Computed values

## R-3c AlF3(10-14) on I4/mmm Na2HgO2(110)
r2SCAN+rVV10 with HSE06 band edges results
valence offset (film less substrate): -4.49 eV
conduction offset (film less substrate): 3.47 eV